Simulation summary

In the lab, W (Im-3m) shows a bulk modulus of 311 GPa (293 K).
Q: What does BLYP give for bcc W?
A: The bulk modulus is 278 GPa.

Q: What does r2SCAN+rVV10 give for the (10-12) surface of Nd5Bi3 (P63/mcm)?
A: The surface energy is 1.0 J/m2.